Simulation summary

formula; space group; functional; mean linear thermal expansion at 300 K by r2SCAN [10⁻⁶/K]; mean linear thermal expansion from 300 to 1000 K by r2SCAN [10⁻⁶/K]; mean Grüneisen parameter at 300 K by r2SCAN; thermal pressure coefficient at 300 K by r2SCAN [MPa/K]; observed
La₂NiOs₃; No. 166; r2SCAN, quasi-harmonic to first order; 8.9; 9.1; 1.95; 4.29; -
Li₆V₂O₇; No. 2; r2SCAN, quasi-harmonic to first order; 16.6; 19.6; 1.53; 5.13; -
cubic Y₂O₃; No. 206; r2SCAN, quasi-harmonic to first order; 6.5; 7.7; 1.27; 2.85; linear thermal expansion coefficient 6.9 10⁻⁶/K (273 to 500 K), Grüneisen parameter 1.164 (cubic, polycrystal, 298 K, resonance)